Simulation summary

* NaCrGe2O6 (C2/c): PBE+U cell volume (Z = 4) 480.8 Å³, volume per atom 12.02 Å³
* rhombohedral AgCaSeCl (R-3m): rVV10 unit cell volume (hexagonal axes, 24 atoms) 594.9 Å³